Calculations on a two-dimensional structure of GeSbTe3 (No. 11) (1 layer) with SOGGA yield a vacuum work function of 4.77 eV. Experiment gives Co (P63/mmc) a saturation magnetisation of 1.759 T (300 K). Calculations on Co (P6/mmm) with r²SCAN yield a spontaneous magnetization of 1.92 T and a spin polarization at the Fermi level of -65 %. With r²SCAN+U, we obtain for SrNiSi2O6 (C2/c) an elastic constant C44 of 68.2 GPa, an elastic constant C55 of 68.7 GPa, an elastic constant C66 of 76.5 GPa, an elastic constant C15 of 11.2 GPa, an elastic constant C25 of -1.4 GPa and an elastic constant C35 of 20.0 GPa. Calculations on K3LiSi4 (Pnma) (at 300 K) with r²SCAN yield a lattice thermal conductivity (κl) along [100] of 0.59 W m⁻¹ K⁻¹, a b-direction phonon thermal conductivity kph of 0.58 W m⁻¹ K⁻¹ and a c-axis lattice thermal conductivity of 0.54 W m⁻¹ K⁻¹.